With DFT-r2SCAN, we obtain for Y4CoAl in C2/c an E_above_hull of 69 meV atom⁻¹, a cohesive energy Ec of 4.29 eV/atom, a N(EF) of 0.76 per eV per atom, a band value of the electronic specific heat coefficient of 10.80 mJ/(mol K²) and a ρ of 4.63 g/cm^3. With DFT-r2SCAN, we obtain for TiRh5Si in P4/mmm an E_above_hull of 70 meV atom⁻¹, a cohesive energy Ec of 5.86 eV/atom, a N(EF) of 0.69 per eV per atom, a band value of the electronic specific heat coefficient of 11.34 mJ/(mol K²) and a ρ of 9.86 g/cm^3. With DFT-r2SCAN, we obtain for Ti6MoIn5 in C2/m an E_above_hull of 60 meV atom⁻¹, a cohesive energy Ec of 4.02 eV/atom, a N(EF) of 0.61 per eV per atom, a band value of the electronic specific heat coefficient of 17.2 mJ/(mol K²) and a ρ of 7.12 g/cm^3. Calculations on Sr2AgHg in Amm2 with DFT-r2SCAN yield an E_above_hull of 14 meV atom⁻¹, a cohesive energy Ec of 2.15 eV/atom, a N(EF) of 0.65 per eV per atom, a band value of the electronic specific heat coefficient of 6.16 mJ/(mol K²), a ρ of 6.16 g/cm^3 and a ΔHf (incl. SOC) of -0.456 eV/atom. With DFT-r2SCAN, we obtain for Fe2CuGa in P4/mmm an E_above_hull of 56 meV atom⁻¹, a cohesive energy Ec of 4.08 eV/atom, a N(EF) of 0.44 per eV per atom, a band value of the electronic specific heat coefficient of 4.12 mJ/(mol K²) and a ρ of 8.33 g/cm^3. With DFT-r2SCAN, we obtain for Ca2Rh4InSb3 in P-4m2 an E_above_hull of 46 meV atom⁻¹, a cohesive energy Ec of 4.33 eV/atom, a N(EF) of 0.54 per eV per atom, a band value of the electronic specific heat coefficient of 12.7 mJ/(mol K²), a ρ of 7.68 g/cm^3 and a ΔHf (incl. SOC) of -0.730 eV/atom. Calculations on SbTe in P-3m1 with r2SCAN+rVV10 yield an E_above_hull of 2 meV atom⁻¹, a cohesive energy Ec of 2.76 eV/atom, a N(EF) of 0.018 per eV per atom, a band value of the electronic specific heat coefficient of 0.08 mJ/(mol K²), a ρ of 6.39 g/cm^3 and a ΔHf (incl. SOC) of -0.100 eV/atom. With DFT-r2SCAN, we obtain for ScZrN in P-6m2 an E_above_hull of 86 meV atom⁻¹, a cohesive energy Ec of 6.21 eV/atom, a N(EF) of 0.31 per eV per atom, a band value of the electronic specific heat coefficient of 2.16 mJ/(mol K²) and a ρ of 5.22 g/cm^3. Calculations on Hf2Cr3Si in P6_3/mmc with DFT-r2SCAN yield an E_above_hull of 171 meV atom⁻¹, a cohesive energy Ec of 4.87 eV/atom, a N(EF) of 0.81 per eV per atom, a band value of the electronic specific heat coefficient of 11.46 mJ/(mol K²), a ρ of 9.98 g/cm^3 and a ΔHf (incl. SOC) of -0.228 eV/atom. With DFT-r2SCAN, we obtain for LaNi2Al in R-3m an E_above_hull of 0.0 meV atom⁻¹, a cohesive energy Ec of 4.71 eV/atom, a N(EF) of 0.65 per eV per atom, a band value of the electronic specific heat coefficient of 6.16 mJ/(mol K²) and a ρ of 6.38 g/cm^3. With DFT-r2SCAN, we obtain for Ta3Al2 in P4_132 an E_above_hull of 8 meV atom⁻¹, a cohesive energy Ec of 6.51 eV/atom, a N(EF) of 0.60 per eV per atom, a band value of the electronic specific heat coefficient of 7.05 mJ/(mol K²), a ρ of 11.84 g/cm^3 and a ΔHf (incl. SOC) of -0.312 eV/atom. Calculations on TiFe3Rh4 in P4/mmm with DFT-r2SCAN yield an E_above_hull of 48 meV atom⁻¹, a cohesive energy Ec of 5.44 eV/atom, a N(EF) of 0.96 per eV per atom, a band value of the electronic specific heat coefficient of 18.16 mJ/(mol K²) and a ρ of 9.52 g/cm^3. With DFT-r2SCAN, we obtain for MgCrV3S8 in R3m an E_above_hull of 39 meV atom⁻¹, a cohesive energy Ec of 4.45 eV/atom, a N(EF) of 0.45 per eV per atom, a band value of the electronic specific heat coefficient of 13.9 mJ/(mol K²) and a ρ of 3.32 g/cm^3. With DFT-r2SCAN, we obtain for ScHfAl in P6_3/mmc an E_above_hull of 60 meV atom⁻¹, a cohesive energy Ec of 4.96 eV/atom, a N(EF) of 0.88 per eV per atom, a band value of the electronic specific heat coefficient of 6.18 mJ/(mol K²), a ρ of 6.80 g/cm^3 and a ΔHf (incl. SOC) of -0.302 eV/atom. With DFT-r2SCAN, we obtain for PdAg4Au4 in I4/mmm an E_above_hull of 11 meV atom⁻¹, a cohesive energy Ec of 3.34 eV/atom, a N(EF) of 0.27 per eV per atom, a band value of the electronic specific heat coefficient of 5.67 mJ/(mol K²), a ρ of 14.31 g/cm^3 and a ΔHf (incl. SOC) of -0.085 eV/atom. With DFT-r2SCAN, we obtain for Na2As3 in Fmmm an E_above_hull of 36 meV atom⁻¹, a cohesive energy Ec of 2.55 eV/atom, a N(EF) of 0.06 per eV per atom, a band value of the electronic specific heat coefficient of 0.70 mJ/(mol K²) and a ρ of 3.66 g/cm^3.